Simulation summary

BeCdSe$_4$Zn$_2$ (Pmm2, no. 25); PET-OMat-S (machine-learned potential); unit cell volume (Z = 1) 186.8 Å³; volume per atom 23.35 Å³
AsB$_8$N$_7$ (Fmm2, no. 42); LDA; unit cell volume 623.4 Å³; number of formula units Z 4
O$_{12}$W$_3$Y$_2$ (Pbcn, no. 60); r²SCAN0; conventional cell volume (Z = 4) 1146 Å³; volume per atom 16.85 Å³
MnRu$_5$V$_6$ (Immm, no. 71); r2SCAN; cell volume 319.7 Å³; number of formula units Z 2
Co(OH)3 (P1); r²SCAN+U+rVV10; volume of the conventional unit cell (Z = 2) 99.82 Å³
CrRu2Pt3 (Amm2); PET-OMat-S (machine-learned potential); volume of the unit cell 171.6 Å³; number of formula units Z 2
Ni$_2$PdSc$_6$Zn$_3$ (Cmmm, no. 65); BEEF-vdW; unit cell volume 429.6 Å³; number of formula units Z 2
Li$_{13}$Pd$_2$ (P$\bar{1}$, no. 2); PET-OMat-S (machine-learned potential); unit cell volume (15 atoms) 257.0 Å³
Co$_3$Ni (P6$_3$/mmc, no. 194); AM05; unit cell volume 82.25 Å³; number of atoms in the cell 8; volume per atom 10.28 Å³
BiZn (Pbca, no. 61); PBEsol; unit-cell volume (Z = 8) 420.4 Å³
Co$_2$Pd$_4$Si$_3$ (Amm2, no. 38); PBEsol; conventional cell volume 230.7 Å³; number of formula units Z 2
GeIr$_3$NiSi$_3$ (Pm, no. 6); PBEsol; conventional cell volume 111.9 Å³; number of atoms in the cell 8